{"compound": "BaRu2GeP", "space_group": "I4mm", "method": "GGA-PBEsol", "unit cell volume (Z = 2) [Å³]": 196.1}
{"compound": "chalcopyrite CGSe", "space_group": "I-42d", "method": "PET-OMAD-S (machine-learned potential)", "unit cell volume (16 atoms) [Å³]": 343.7, "volume per atom [Å³]": 21.48}
{"compound": "TaNi5", "space_group": "F-43m", "method": "DFT-LDA", "unit cell volume (Z = 4) [Å³]": 267.6}
{"compound": "TiNbC2", "space_group": "R-3m", "method": "GGA-PBEsol", "unit cell volume (hexagonal axes, 12 atoms) [Å³]": 125.6}